- trigonal ordered Mg0.375Hg0.625S0.75Se0.25 [P3m1, No. 156]: r²SCAN+rVV10+SOC formation energy -0.76 eV/atom
- orthorhombic Ni6Al5Si [Cmmm, No. 65]: SevenNet-l3i5 (machine-learned potential) formation energy -0.64 eV/atom